Simulation summary

K₂MnAuBr₆ [I4/m, no. 87] | r2SCAN+SOC | orbital moments (spins along c, Mn) 0.001 μB | orbital moments (spins along c, Au) 0.188 μB | orbital moments (spins along [0.85 1 0], Mn) 0.010 μB | orbital moments (spins along [0.85 1 0], Au) 0.064 μB
La₂TaRh₃As₄ [P4̄m2, no. 115] | r2SCAN meta-GGA | log moment slope with log volume 1.40 | hydrostatic bulk modulus 136 GPa
Ba₂Cd₂Au₄LiZn [C222, no. 21] | GGA-PBEsol (remark: doubtful) | density of states within about 0.2 eV of the Fermi level 0.421 states/eV per atom
Zr₁₂ZnAl₃ [P4/mmm, no. 123] | r2SCAN meta-GGA | colour CIELAB (L*) 80 | colour CIELAB (a*) -1 | colour CIELAB (b*) 0.00 | colour CIELAB (C*) 1
Ti₂RhPd₂ [Cmcm, no. 63] | r2SCAN meta-GGA | mean Bader basin volume (Ti) 9.5 Å³ | mean Bader basin volume (Rh) 20.6 Å³ | mean Bader basin volume (Pd) 17.8 Å³
Ca7Ta8O27 [R3m] | HSE06 hybrid DFT | net magnetic moment 0.0 μB/atom
SrFe₂(P₂O₇)₂ [P1̄, no. 2] | r2SCAN+U | mean Bader basin volume (Sr) 18.2 Å³ | mean Bader basin volume (Fe) 7.4 Å³ | mean Bader basin volume (P) 2.8 Å³ | mean Bader basin volume (O) 15.3 Å³
ordered Mg₀.₅Cd₀.₅Te₀.₅Se₀.₅ [R3m, no. 160], Te vacancy, in the growth limit that most favours this defect | r2SCAN+rVV10 with HSE06 band edges | formation energy with Fermi level in mid gap 1.17 eV
K₄La₆OsI₁₄ [P4/mnc, no. 128] | r2SCAN+rVV10 | mean Bader basin volume (K) 23.6 Å³ | mean Bader basin volume (La) 24.2 Å³ | mean Bader basin volume (Os) 39.2 Å³ | mean Bader basin volume (I) 53.7 Å³
tribarium silicate (Ba₃SiO₅) [P4̄3m, no. 215], electrons in the conduction band | HSE06+SOC | Seebeck coefficient at 600 K (doping 1e+18 per cm³) -472 μV/K | Seebeck coefficient at 600 K (doping 1e+19 per cm³) -278 μV/K | Seebeck coefficient at 600 K (doping 1e+20 per cm³) -108 μV/K
ScAuGe [F4̄3m, no. 216] | r2SCAN meta-GGA | electrons per atom (filled shells, Sc 3d) 1.8 | band centre from the valence band top (filled shells, Sc 3d) -2.67 eV | electrons per atom (filled shells, Au 5d) 9.5 | band centre from the valence band top (filled shells, Au 5d) -5.89 eV | electrons per atom (filled shells, Ge 4s) 1.6 | band centre from the valence band top (filled shells, Ge 4s) -8.84 eV
Y₃NiSn₅ [P6̄2m, no. 189] | r2SCAN meta-GGA | interband ε2 (0.5 eV) 82 | interband ε2 (0.75 eV) 40 | interband ε2 (1 eV) 29 | interband ε2 (1.25 eV) 25 | interband ε2 (1.5 eV) 28 | interband ε2 (2 eV) 20
Ca₂Pd₃Ge [R3̄m, no. 166] | r2SCAN+rVV10 | density 7.09 g/cm³ | energy above competing phases -24 meV/atom | cohesive energy 4.44 eV/atom | states at Fermi level 0.26 per eV per atom
CuV3O8 [P-1], (10-2) surface, ending in O over O, from the bulk band edges | r2SCAN meta-GGA | surface electron affinity 6.4 eV
La₂PdAu₃Al₄ [P4̄m2, no. 115] | r2SCAN meta-GGA | absorption of a small sphere in water (400 to 700 nm) 26 μm²/μm³ | absorption of a small sphere in water (700 to 1350 nm) 5.9 μm²/μm³
LaAuZn [Pnma, no. 62] | r2SCAN meta-GGA | permittivity at 633 nm (ε1) -9.8 | permittivity at 633 nm (ε2) 14
Pd6Cu5In [Cmmm] | r2SCAN meta-GGA | plasma frequency 5.46 eV | rms Fermi velocity 8.70 ×10⁵ m/s | resistivity times mean free path 14.7 ×10⁻¹⁶ Ω m² | lowest plasma frequency 5.35 eV | highest plasma frequency 5.51 eV | resistivity times mean free path along best axis 14.5 ×10⁻¹⁶ Ω m²
Cs3CdCl5 [I4/mcm] | r2SCAN+rVV10 | mean electron effective mass 0.57 m_e
CaScHfIr₂ [I4̄m2, no. 119] | r2SCAN meta-GGA | permittivity at 633 nm (ε1) 6.0 | permittivity at 633 nm (ε2) 18
MnCu₅Al₆ [Immm, no. 71] | r2SCAN meta-GGA | plasma frequency 5.41 eV | rms Fermi velocity 8.20 ×10⁵ m/s | resistivity times mean free path 14.9 ×10⁻¹⁶ Ω m² | lowest plasma frequency 4.91 eV | highest plasma frequency 5.79 eV | resistivity times mean free path along best axis 13.0 ×10⁻¹⁶ Ω m²
Y₄AlSe₃ [Cmmm, no. 65] | r2SCAN+rVV10 | formation energy -1.6 eV/atom
ordered In₀.₂Ga₀.₈P [R3m, no. 160] | GGA-PBEsol (remark: doubtful: two programs disagree under PBEsol) | formation energy -0.3 eV/atom
ordered In₀.₂₅Al₀.₇₅P₀.₅As₀.₅ [Amm2, no. 38] | GGA-PBEsol | volume 23 Å³/atom
YTaS₄ [P2/m, no. 10] | rVV10 | formation energy -1.5 eV/atom